Simulation summary

crystal  symmetry  case  functional  remark  result
LaPtZnGe2  P4/nmm  -  r2SCAN  -  worst-axis ρ_0λ 50.4 ×10⁻¹⁶ Ω m²
orthorhombic iron tin silicide (Fe5Sn2Si)  Cmmm  +3% uniaxial strain along [010], other dimensions held  PBEsol  not the ground state  nearest-neighbor distance averaged over all atoms 2.491 angstrom; shortest Sn nearest-neighbour distance 2.670 angstrom; d_max from Sn to its first coordination shell 3.147 angstrom